SrAu₁₀In in Pmmm | DFT-r2SCAN | mean Bader effective charge QB of Sr 1.52 e | mean Bader effective charge QB of Au -0.23 e | mean Bader effective charge QB of In 0.73 e
Sc₂MnFeAu₈ in I4/mmm | DFT-PBEsol | average volume per atom 16.8 Å³ per atom